First-principles data

r2SCAN+rVV10 run on (102)-oriented tetragonal AlCu2BSe4 surface (space group I-4, #82), against: water finished: depth of the valence band maximum below the vacuum level in semilocal DFT = 5.30 eV, depth of the conduction band minimum below the vacuum level in semilocal DFT = 3.44 eV
DFT-r2SCAN run on (0001)-oriented rhombohedral Al2Ga2Ge4TeSe3 surface (space group R3m, #160), against: TiO2 (remark: from the mean of two unlike faces) finished: depth of the valence band maximum below the vacuum level in semilocal DFT = 4.67 eV, depth of the conduction band minimum below the vacuum level in semilocal DFT = 3.81 eV
DFT-r2SCAN run on (010)-oriented triclinic PbPr6O20P4 surface (space group P-1, #2), against: InP (remark: about 1.6 eV less on a face of like energy; a learned potential puts a cut that couldn't be used 0.09 J/m² lower; 4f levels left out) finished: depth of the valence band maximum below the vacuum level in semilocal DFT = 7.89 eV